Crystal & Symmetry & Method & Remark & Result \\
\hline
RuAg$_2$Sr$_2$O$_6$ & C2/m, monoclinic & r2SCAN & - & magnetic moment 2.00 μB per formula unit \\
K2AgNiBr6 & I4/m & r²SCAN+U+rVV10 & - & magnetic moment 1.0 μB per formula unit \\
MnPdPt2 & P4mm & r2SCAN & another spin order may be lower & net magnetic moment 4.12 μB per formula unit \\
Bi2RuAlO6 & Fm-3m & PW91 & doubtful; another spin order may be lower & net magnetic moment per f.u. 0.63 Bohr magnetons \\
CdCl2-type manganese chloride & - & r²SCAN+U+rVV10 & - & magnetic moment per formula unit 0.00 μB \\
SnTiS$_2$ & R$\bar{3}$m, rhombohedral & r²SCAN+rVV10 & - & net moment 0.00 μB/formula unit \\
NpIn$_2$RbCl$_6$ & R3, rhombohedral & r²SCAN+rVV10 & - & magnetic moment 4.0 μB/formula unit \\
MoWNbO$_9$ & P3m1, trigonal & r²SCAN-L & - & magnetic moment 0.00 μB per formula unit \\
IrRu$_2$CoSc$_2$ & C2/m, monoclinic & PBEsol+SOC & another spin order may be lower & magnetic moment 0.75 μB/formula unit \\
PdCs$_2$Te$_2$ & C2/m, monoclinic & r²SCAN+rVV10 & - & magnetic moment 0.00 μB/formula unit \\
Al$_2$GeSb$_2$ & Pmn2$_1$, orthorhombic & r²SCAN+rVV10 & - & magnetic moment 0.00 μB/formula unit \\
Co3Ni2Cu & P4mm & vdW-DF-C09 & another spin order may be lower & total magnetic moment 5.84 μB per formula unit \\